When the (411) surface of Na3AsS4 [I-43m] is calculated with r2SCAN+rVV10 (remark: may be polar), the surface energy σ is 0.57 J/m^2.
We ran r²SCAN on the (010) facet of Ta₂V₃B₆ [Cmmm] and found that its surface energy σ is 3.85 J/m^2.
When the (010) facet of EuUI₆ [C2/c] (outermost layer 2 I, subsurface EuUI₄) is calculated with r2SCAN+rVV10, the surface energy σ is 0.28 J/m^2.
We ran vdW-DF3-opt1 on the (100) facet of Sc₂Se [Pnma] (t_film = 14.4 Å) (remark: doubtful: it includes the strain energy of another functional's geometry) and found that its surface energy σ is 1.10 J/m^2.
We ran r²SCAN on the (112̄0) facet of NaSm₃SiS₇ [P6₃] (outermost layer a half-occupied layer of Na₂Si₂S₂, subsurface 2 S) and found that its surface energy σ is 0.80 J/m^2.
We ran r²SCAN on the (221) facet of PrCu₄Al [Cmmm] and found that its surface energy σ is 1.45 J/m^2.
We ran r²SCAN on the (0001) facet of MnFeAl [P6₃/mmc] (remark: perhaps lowered by a distortion) and found that its surface energy σ is 1.91 J/m^2.
When the (11-1) surface of K2MoO4 [C2/m] is calculated with r²SCAN, the surface energy σ is 0.28 J/m^2.
We ran r²SCAN on the (213̄0) facet of SrErAl₃SiO₃N₄ [P6₃mc] and found that its surface energy σ is 2.02 J/m^2.
When the (011̄8) facet of La₄N₃ [R3̄m] is calculated with rev-vdW-DF2, the surface energy σ is 0.80 J/m^2.
We ran r2SCAN+rVV10 on the (021) facet of B₂F₄ [P2₁/c] and found that its surface energy σ is 0.15 J/m^2.
When the (100) surface of ScPtZn2 [Fm-3m] is calculated with r²SCAN, the surface energy σ is 1.53 J/m^2.
When the (101̄4) facet of Bi₅Ga₃Cl₁₂ [R3̄c] (outermost layer Cl, subsurface Ga, Cl, Cl, BiCl, Cl, Cl and Bi) is calculated with r2SCAN+rVV10, the surface energy σ is 0.21 J/m^2.
When the (100) facet of Mo₃P [I4̄2m] (outermost layer Mo, subsurface P (out of Mo₂P), 2 Mo (out of Mo₂P) and 2 Mo) is calculated with r²SCAN, the surface energy σ is 2.47 J/m^2.
When the (011̄3) facet of Nb₃W₂Mo₄ [P3̄m1] is calculated with r²SCAN, the surface energy σ is 2.95 J/m^2.
We ran EAM (force field) on the (001) facet of FeNi₂ [Cmcm] (t_film = 5.2 Å) and found that its surface energy σ is 1.84 J/m^2.
We ran r²SCAN on the (001) facet of BaCuSi₄O₁₀ [P4/ncc] (outermost layer a half-occupied layer of Ba, subsurface CuO₄) and found that its surface energy σ is 0.63 J/m^2.
We ran r2SCAN+rVV10 on the (111) surface of Cs8PdI6 [Pm-3m] and found that its surface energy σ is 0.23 J/m^2.
We ran r²SCAN on the (211) facet of half-Heusler LiMgSb and found that its surface energy σ is 0.71 J/m^2.
We ran r²SCAN on the (112) surface of TiPtSi [Pnma] and found that its surface energy σ is 2.00 J/m^2.
We ran r²SCAN on the (100) facet of AuSn [Pnma] (outermost layer Au, subsurface Sn) and found that its surface energy σ is 0.69 J/m^2.
When the (001) facet of Sc₂BiO [P4/nmm] is calculated with r²SCAN, the surface energy σ is 0.53 J/m^2.
When the (011) facet of Hf₈RuTe₆ [Pmmn] is calculated with r²SCAN (remark: perhaps lowered by a distortion), the surface energy σ is 0.72 J/m^2.
When the (01-11) surface of SrTh2H6 [P-3m1] is calculated with r²SCAN, the surface energy σ is 0.83 J/m^2.